First-principles data

Crystal & Symmetry & Case & Theory & Remark & Result \\
\hline
LuIn3C3 & P63/mmc & - & GGA-PBEsol & - & crystal density 8.417 g/cm3; mean nearest-neighbor separation 2.289 Å; lattice parameter along the a axis 3.674 Å; c 18.75 Å; ⟨d⟩ from the Lu site to its 6 NNs 2.530 Å \\
Ba2Pd6GaSi & C2/m & - & r²SCAN & - & absorptive part of the interband relative permittivity at 0.5 eV 44; absorptive part of the interband relative permittivity at 0.75 eV 30; absorptive part of the interband relative permittivity at 1 eV 19; absorptive part of the interband relative permittivity at 1.25 eV 17; absorptive part of the interband relative permittivity at 1.5 eV 18; absorptive part of the interband relative permittivity at 2 eV 17 \\
FeNb₃(PO₄)₆ & R3, no. 146 & - & r²SCAN+U & - & 3d orbital population per Fe atom (occupied states) 5.5; centre of gravity of the occupied Fe 3d states with respect to the top of the valence band -5.38 eV; 4d orbital population per Nb atom (occupied states) 2.5; centre of gravity of the occupied Nb 4d states with respect to the top of the valence band -4.65 eV; 3p orbital population per P atom (occupied states) 1.0; centre of gravity of the occupied P 3p states with respect to the top of the valence band -5.16 eV \\
Mg3Cd2ZnS6 & P3m1 & - & GGA-PBEsol & - & electron band mass 0.20 mₑ \\
Ba₂LaWO₆ & P2₁/c, no. 14 & - & r²SCAN+U shifted to the HSE06 gap & - & refractive index at 589 nm normal to the ab plane 1.95; refractive index along the b axis at 589 nm 2.09; refractive index n along [100] at λ = 589 nm 2.12 \\
amorphous As28Sb6Te52Se14 & - & - & r²SCAN with HSE06's shift & a learned potential made the glass; this method failed a lab check: Tauc gap, between like materials & calculated Tauc gap energy ET 0.918 eV \\
C₁₃H₁₆N₂O₃ & P1̄, no. 2 & - & r²SCAN+rVV10 & - & convex hull distance ΔE_hull 154 meV atom⁻¹; cohesion energy 4.84 eV/atom; crystal density 1.44 g/cm3 \\
GdₓCa₁₋ₓTiO₃ (x = 0.25) & Pnma, no. 62 & randomly mixed alloy & r²SCAN+U & - & volume 11.3 Å^3/atom \\
ScAsS3 & Pnma & - & r²SCAN with spin–orbit coupling & The undoped crystal's own electrons and holes change the coefficient by 10 μV/K or more up to 10¹⁸ per cm³ at 900 K, and the second set's often at heavier doping and lower temperature too. Those values hang on the gap, and on giving electrons and holes the same relaxation time. r2SCAN usually makes a gap too narrow. HSE06 gives these bands a gap of 1.58 eV & intrinsic Seebeck coefficient at 600 K -487 uV/K; intrinsic Seebeck coefficient at 900 K -380 uV/K \\
NbNi4Ga & C2/m & - & GGA-PBEsol & - & formation energy from the elements -0.29 eV/atom \\
Ba₂AgSi & R3m, no. 160 & - & r²SCAN & doubtful & ρph(300 K) in the ab plane 30.37 uOhm cm; c-axis ρe-ph at 300 K 219.9 uOhm cm; electron-phonon coupling constant λ 0.246; electron mean free path λ (300 K) 13.02 nm \\
MgFeGeO₄ & Imma, no. 74 & - & r²SCAN+U & - & Weiss temperature θW -67 K \\
Y4SiAs2Se & I-4m2 & - & MACE-MPA-0 (machine-learned potential) & - & minimum optical phonon frequency ω_min at the Γ point (imaginary modes negative) 84.83 cm^-1 \\
USbTe & P4/nmm, no. 129 & (001) facet, Te-terminated, with U beneath & r²SCAN+rVV10 & - & atom-projected moment m of the U atoms closest to the surface 2.64 Bohr magnetons \\
Mg₂Al₂Se₃S₂ & P3̄m1, no. 164 & - & r²SCAN & - & net spin moment 0.00 Bohr magnetons per atom \\
Sc₂Ag₃In₃ & Pmmm, no. 47 & - & r²SCAN & - & Sc 3d contribution to N(EF) in states per eV per Sc atom 1.51; Ag 4d contribution to N(EF) in states per eV per Ag atom 0.093; In 5s contribution to N(EF) in states per eV per In atom 0.052; In 5p contribution to N(EF) in states per eV per In atom 0.47 \\